Computed values

Heusler InZrNi₂ (#225) by r²SCAN → unit-cell volume 246.4 Å³, number of atoms in the cell 16, volume per atom 15.40 Å³
Sr4SSe3 (P4/mmm) by TM → unit-cell volume 236.7 Å³, number of atoms in the cell 8, volume per atom 29.59 Å³
trigonal Al₂Sc₃BN₆ (#156) by PET-OMAD-S (machine-learned potential) → unit-cell volume 139.3 Å³, number of formula units Z 1
cubic VPbSe₃ (#221) by GGA-PBEsol (remark: not the ground state) → unit-cell volume (5 atoms) 114.4 Å³
hexagonal PdLaTe (#187) by r2SCAN+rVV10 → unit-cell volume 75.74 Å³, number of formula units Z 1
cubic VGe (#198) by HSE12 → unit-cell volume (8 atoms) 110.9 Å³
tetragonal CdZnTe₂ (#122) by bond-order (force field) → unit-cell volume 488.4 Å³, number of formula units Z 4
zinc-blende GaN (F-43m) by GFN1-xTB (tight binding) → unit-cell volume (Z = 4) 103.3 Å³
tetragonal Al₅Ni₃PtIr (#99) by r²SCAN → unit-cell volume (10 atoms) 126.3 Å³
monoclinic Ir₂W (#12) by LDA → unit-cell volume 171.4 Å³, number of atoms in the cell 12, volume per atom 14.28 Å³
rock-salt LiF by r2SCAN+D3 → unit-cell volume 62.08 Å³, number of atoms in the cell 8
orthorhombic Ag₂Te₃O₈ (#19) by r²SCAN → unit-cell volume (52 atoms) 773.2 Å³